DFT results

tetragonal ordered MgTe0.25Se0.75 in P4/nmm; r2SCAN+rVV10; formation energy from the elements -1.33 eV atom⁻¹